Computed values

Ag5Zn2 (space group I4/mmm) was studied in hybrid DFT (HSE06), where its volume of the conventional unit cell equals 235.9 Å³ and its number of atoms in the cell equals 14.
Within r2SCAN+SOC, PdCuGa2 (space group P4/mmm) is found to have a volume of the conventional unit cell of 55.85 Å³, a number of atoms in the cell of 4 and a volume per atom of 13.96 Å³.
Zr₂GaP (space group R3̄m) was studied in hybrid DFT (HSE06), where its cell volume V (hexagonal axes, Z = 3) equals 230.5 Å³.
Within MACE-MPA-0 (machine-learned potential), BaZn2Ni (space group R-3m) is found to have a unit cell volume (hexagonal axes, 12 atoms) of 285.2 Å³.